Crystal & Space group & Case & Functional & Result \\
\hline
ordered In$_{0.5}$Ga$_{0.25}$Al$_{0.25}$P & I$\bar{4}$2m, #121 & - & DFT (r2SCAN) & ρ$_{calc}$ 4.08 g/cm3; energy above the lowest-energy combination of other phases 22 meV per atom; atomization energy per atom 3.58 eV atom⁻¹ \\
K$_2$HfTe$_3$ & C2/m, #12 & - & DFT (PBE) & ρ$_{calc}$ 4.91 g/cm3; energy above the lowest-energy combination of other phases 11 meV per atom; atomization energy per atom 3.55 eV atom⁻¹ \\
CuMnF$_4$ & C2/m, #12 & element: Mn & PBEsol+U+V & mean Hubbard parameter U from linear-response calculations 6.59 eV; mean linear-response V (metal–ligand) 1.14 eV; fraction of d character at the top of the valence band in PBEsol+U+V 50 % \\
Li$_3$TlCl$_6$ & C2/m, #12 & - & DFT (r2SCAN) & V/N 22 A^3/atom \\